First-principles data

YbPdIn2 (Cmcm) | r²SCAN | calculated band gap with spin-orbit coupling 0.00 eV